Crystal	Space group	Method	Result
CePdBi	P63/mmc	PBEsol	unit cell volume 145.5 Å³; number of formula units Z 2
monoclinic SnZrNa2Te4	P2/c	r2SCAN+rVV10	unit cell volume 483.7 Å³; number of atoms in the cell 16; volume per atom 30.23 Å³
tetragonal Fe3MnN4	I-42m	r2SCAN	unit cell volume (Z = 2) 173.9 Å³; volume per atom 10.87 Å³
monoclinic SrO2	C2/c	MACE-MPA-0 (machine-learned potential)	unit cell volume 187.0 Å³; number of formula units Z 4; volume per atom 15.58 Å³